Calculated properties

compound & symmetry & theory & result \\
\hline
TlTaF6 & P2/c & r2SCANh & unit-cell volume (16 atoms) 270.6 Å³ \\
CaF$_{6}$Mo & Fm$\bar{3}$m, #225 & PET-OMat-S (machine-learned potential) & unit-cell volume (Z = 4) 619.2 Å³; volume per atom 19.35 Å³ \\
Al$_{2}$GaInP$_{4}$ & Pmm2, #25 & GFN1-xTB (tight binding) & unit-cell volume 181.6 Å³; number of formula units Z 1; volume per atom 22.70 Å³ \\
OsPdBi & F-43m & PBEsol & unit-cell volume 239.0 Å³; number of atoms in the cell 12 \\
C$_{3}$Ta$_{2}$Zr & Immm, #71 & PET-OMAD-S (machine-learned potential) & unit-cell volume (12 atoms) 137.2 Å³ \\
LaPt4Pd & P6/mmm & r2SCAN-L & unit-cell volume (12 atoms) 227.7 Å³ \\
Mo$_{2}$Ni & Fm$\bar{3}$m, #225 & SevenNet-0 (machine-learned potential) & unit-cell volume 192.6 Å³; number of atoms in the cell 12; volume per atom 16.05 Å³ \\
Nb$_{2}$Si$_{3}$V$_{2}$ & C2/m, #12 & HSE06 & unit-cell volume (Z = 2) 201.1 Å³; volume per atom 14.37 Å³ \\
Hg2Zn2SSe3 & R3m & LDA & unit-cell volume (hexagonal axes) 576.2 Å³; number of formula units Z 3 \\
aluminum & - & LDA & unit-cell volume 63.21 Å³; number of atoms in the cell 4; volume per atom 15.80 Å³ \\
IrCo2Cu2Al10 & P4mm & RPBE & unit-cell volume (Z = 1) 246.6 Å³; volume per atom 16.44 Å³ \\
Fe$_{2}$MnNi & P3m1, #156 & PBE & unit-cell volume 42.91 Å³; number of formula units Z 1 \\